Compound, Symmetry, Method, Remark, Result
PbB2O3F2, P31m, r²SCAN, -, modulus of rigidity 58.6 GPa; elastic modulus 139 GPa; Poisson's ratio ν 0.19; ρ 6.24 g cm⁻³; inverse volume compressibility 64.2 GPa; universal elastic anisotropy index 1.5
Ca4Te3O, Pm-3m, PET-MAD-S 1.6 (machine-learned potential), doubtful: the cell and its end members may not have kept one structure, ΔE_mix vs. Fm-3m CaO and Fm-3m CaTe 426.7 meV per atom
Ba2Au4Zn3Bi, P-4m2, r²SCAN, -, E_form -0.54 eV per atom
YHfFe10, Pmmm, r²SCAN, -, V/N 14.3 Å3/atom
RaCd2As2, P-3m1, HISS, -, calculated minimum direct band gap 0.944 eV; directionally averaged hole effective mass (harmonic mean) 0.144 mₑ
KCuH2, C2/m, HSE06, -, E_form -0.18 eV per atom
KBa3IrO6, R-3c, r²SCAN, -, occupation n_2p per O atom 5.1; centre of gravity of the occupied O 2p states with respect to the top of the valence band -2.94 eV
BiTeF, P3m1, rVV10, -, calculated energy gap 0.97 eV